1. RbIn2NpBr6 in R3: r2SCAN+rVV10 calculated E_gap 1.92 eV